Computed values

Q: What does PBE+D3(BJ) give for VAsBr [P3m1]?
A: The unit cell volume (Z = 1) is 58.10 Å³.

Q: What does rVV10 give for W₂Mo₂Se₇S [P1]?
A: The unit cell volume is 252.1 Å³ and the number of formula units Z is 1.

Task: estimate the PBE result for cubic Pb₂ScTaO₆.
Answer: unit cell volume 550.4 Å³, number of formula units Z 4 and volume per atom 13.76 Å³

Q: What does r2SCAN give for V₆RuMo [Amm2]?
A: The unit cell volume (16 atoms) is 215.2 Å³ and the volume per atom is 13.45 Å³.

Q: What does SevenNet-l3i5 (machine-learned potential) give for Li₄Mg₂PbSn [R3̄m]?
A: The unit cell volume (hexagonal axes) is 460.3 Å³ and the number of formula units Z is 3.

Q: What does rVV10 give for MoPtS₃Se [Pm]?
A: The unit cell volume (6 atoms) is 126.6 Å³.

Q: What does PBEsol give for LaFe2AsN [Cmcm]?
A: The unit cell volume is 279.6 Å³ and the number of atoms in the cell is 20.

Q: What does PET-OMat-S (machine-learned potential) give for CeRu₂Si₂ [I4/mmm]?
A: The unit cell volume is 171.4 Å³ and the number of formula units Z is 2.

Q: What does r2SCAN give for Hg₃ZnSCl₆ [R3]?
A: The unit cell volume (hexagonal axes) is 960.3 Å³ and the number of atoms in the cell is 33.

Q: What does PBEsol give for Co₂InSb [P2₁]?
A: The unit cell volume (Z = 2) is 120.6 Å³.

Q: What does r2SCAN+rVV10 give for Mo₃PtS₇Te [P3m1]?
A: The unit cell volume (12 atoms) is 231.3 Å³.

Task: estimate the r2SCAN+rVV10 result for Ca₃HoSb₃ [Cc].
Answer: unit cell volume 816.2 Å³ and number of atoms in the cell 28

Task: estimate the LDA result for H6SeSBr2 [R3m] (remark: doubtful: it relaxed to a cell whose proportions differ from the given one's by over 8%).
Answer: unit cell volume (hexagonal axes, 30 atoms) 428.9 Å³

Q: What does HSE06 give for Zn₃SnSeTe₃ [P4/mmm]?
A: The unit cell volume (Z = 1) is 198.8 Å³ and the volume per atom is 24.85 Å³.

Task: estimate the PBEsol result for Ru₂NiSnSi₂ [P4/mmm].
Answer: unit cell volume (6 atoms) 80.13 Å³

Task: estimate the MACE-MPA-0 (machine-learned potential) result for CaPtCN [P4/nmm].
Answer: unit cell volume 106.6 Å³ and number of atoms in the cell 8

Task: estimate the bond-order (force field) result for wurtzite CdSe [P6₃mc].
Answer: unit cell volume 110.5 Å³ and number of atoms in the cell 4

Q: What does TM give for Ga₅Sb₂As₃ [I4̄m2] (remark: doubtful: the cell isn't fully relaxed)?
A: The unit cell volume is 494.9 Å³ and the number of formula units Z is 2.

Task: estimate the HSE06 result for Ca₂CuZn₂Sb₃ [P6₃/mmc].
Answer: unit cell volume (Z = 2) 399.4 Å³ and volume per atom 24.96 Å³

Q: What does r2SCAN+rVV10 give for La₆P₃SeS₂ [C2/m]?
A: The unit cell volume is 646.8 Å³ and the number of formula units Z is 2.

Task: estimate the rSCAN result for CsRb₂Ag₃AsP [R3m].
Answer: unit cell volume (hexagonal axes, 24 atoms) 723.0 Å³ and volume per atom 30.13 Å³

Q: What does PBEsol give for CaCdAsBr [P6̄m2]?
A: The unit cell volume (Z = 1) is 119.6 Å³.

Q: What does r2SCAN+rVV10 give for NaOH [Cmc21]?
A: The unit cell volume is 114.8 Å³ and the number of formula units Z is 4.

Task: estimate the r2SCAN+rVV10 result for ZnBeSe2 [Pna21].
Answer: unit cell volume 313.0 Å³, number of atoms in the cell 16 and volume per atom 19.56 Å³